1. cubic TiN (100) on top of trigonal SrZn2As2 (0001): r²SCAN+rVV10 shortest nearest-neighbor distance across the interface 2.19 Å, interface dipole potential -1.16 eV